crystal & space group & functional & net magnetization [μB/atom] \\
\hline
YAgGa & C2/m & r²SCAN & 0.0 \\